Task: estimate the r²SCAN result for CaLa2MgRu (P4/mmm).
Answer: resistivity times mean free path along worst axis 28.5 ×10⁻¹⁶ Ω m²

Q: What does r²SCAN give for MgZnGe2O6 (C2/c)?
A: The rms displacement along one axis at 298 K (Mg) is 0.075 Å, the rms displacement along one axis at 298 K (Zn) is 0.087 Å, the rms displacement along one axis at 298 K (Ge) is 0.065 Å and the rms displacement along one axis at 298 K (O) is 0.080 Å.

Q: What does r²SCAN give for Ba3Gd2MoO9 (C2/c)?
A: The mean spins with what they induce (Gd) is 7 μB.

Task: estimate the r²SCAN result for Ba2NF (R-3m) ((0001) in-plane biaxial strain of +1.6%).
Answer: lowest optical phonon at the zone centre (negative if imaginary) 43.77 cm⁻¹

Task: estimate the vdW-DF3-opt1 result for the point defect V_Cs (q = 0) in Cs2TcBr4I2 (I4/mmm) (36-site supercell, all Δμ = 0 relative to the elemental phases) (remark: doubtful: it includes the strain energy of another functional's geometry).
Answer: defect formation energy 4.1 eV

Task: estimate the r2SCAN with HSE06 band edges result for Zn on Sc's site in MgScGaO4 (Imma) (in the growth that favours it most) (remark: further charges may be stable).
Answer: formation energy with Fermi level at valence band top (charge 0) 1.16 eV and formation energy with Fermi level at valence band top (charge -1) 2.69 eV

Task: estimate the r²SCAN result for Ag2Zn7Ga2 (C2/m).
Answer: colour CIELAB (L*) 89, colour CIELAB (a*) 0.00, colour CIELAB (b*) -1 and colour CIELAB (C*) 1

Task: estimate the r²SCAN result for Tl2Ba2AgO6 (C2/m).
Answer: reflectance (450 nm) 18 %, reflectance (550 nm) 15 %, reflectance (633 nm) 12 % and reflectance (650 nm) 11 %

Task: estimate the r²SCAN result for NaCe2Ag3S6 (C2/m).
Answer: field gradient Vzz (Na) 0.27 ×10²¹ V/m², field gradient's asymmetry (Na) 0.66, quadrupole coupling size (Na) 0.670 MHz and highest NQR line (Na) 0.358 MHz

Task: estimate the r²SCAN result for K3Na2AgF9 (C2/m).
Answer: volume 15 Å³ per atom

Q: What does HSE give for the point defect Li_Ca in gittinsite (CaZrSi2O7) (remark: further charges may be stable)?
A: The transition level above valence band (0/-1) is 0.75 eV and the transition level below conduction band (0/-1) is 5.84 eV.

Q: What does HSE give for Ni3CuAl2 (P4/mmm) (remark: doubtful: it includes the strain energy of another functional's geometry)?
A: The energy of formation is -0.5 eV per atom.

Task: estimate the r2SCAN + spin-orbit coupling result for holes in Ca2Pd3O8 (R-3m) (remark: The undoped crystal's own electrons and holes change the coefficient by 10 μV/K or more up to 10¹⁹ per cm³ at 900 K, and the second set's often at heavier doping and lower temperature too. Those values, of which some even have their sign reversed, hang on the gap, and on giving electrons and holes the same relaxation time. r2SCAN usually makes a gap too narrow. HSE06 gives these bands a gap of 2.78 eV; The holes are so heavy that they may hop rather than move in bands, which the calculation assumes).
Answer: highest power factor over relaxation time (300 K) 9.0 ×10¹⁰ W/(m K² s), highest power factor over relaxation time (600 K) 12 ×10¹⁰ W/(m K² s) and highest power factor over relaxation time (900 K) 15 ×10¹⁰ W/(m K² s)

Q: What does r²SCAN give for Ru14B9 (P-6)?
A: The net moment is 0.0 μB per atom.

Task: estimate the r²SCAN result for Ba3Pt2 (P-3m1).
Answer: mean Bader basin volume (Ba) 29.5 Å³ and mean Bader basin volume (Pt) 39.9 Å³

Q: What does r2SCAN + spin-orbit coupling give for C21H44LiN3Si2 (P1)?
A: The valence spin splitting is 0.00 meV and the conduction spin splitting is 0.00 meV.